Computed values

[r²SCAN with spin–orbit coupling] orthorhombic MgHg2Se3 in Imm2 (remark: The undoped crystal's own electrons and holes change the coefficient by 10 μV/K or more up to 10¹⁸ per cm³ at 600 K and up to 10¹⁹ at 900 K, and the second set's often at heavier doping and lower temperature too. Those values, of which some even have their sign reversed, hang on the gap, and on giving electrons and holes the same relaxation time. r2SCAN usually makes a gap too narrow. HSE06 gives these bands a gap of 0.88 eV): undoped Seebeck coefficient (300 K) = -611 μV/K, undoped Seebeck coefficient (600 K) = -306 μV/K, undoped Seebeck coefficient (900 K) = -201 μV/K
[r²SCAN+D3(BJ)-ATM] monoclinic CI3F3Ge in C2/m: volume = 30.4 Å³ per atom
[r²SCAN] Sc2Mn3Co in C2/m: site moments (Sc) = -0.29 μB, site moments (Co) = 0.56 μB
[GGA-PBEsol] cubic Au2S in Pn-3m, uniaxially strained by +1.6% along [111], zero transverse strain: energy relative to the unstrained cell = 1.608 meV/atom, uniaxial stress, positive in tension = 1.376 GPa
[r²SCAN] monoclinic FeGeP6 in C2/m: elastic constant (C11) = 259 GPa, elastic constant (C12) = 50.5 GPa, elastic constant (C13) = 53.4 GPa, elastic constant (C22) = 250 GPa, elastic constant (C23) = 49.0 GPa, elastic constant (C33) = 237 GPa
[r²SCAN] rhombohedral Ca2Pt3As in R-3m: energy of formation = -0.97 eV per atom
[HSE] monoclinic Ba4SbICl4 in Cm, [010] axis strained uniaxially by +1.5%: calculated band gap = 2.36 eV
[Meep, on r²SCAN with the gap of HSE06] kagome-staircase Ni3V2O8: wire-grid extinction ratio at 365 nm = 0.4 dB, wire-grid transmittance at 365 nm = 96 %